First-principles data

DFT-PBE run on intermetallic Ba2Ir in No. 136 finished: magnetic moment per formula unit = 0.57 μB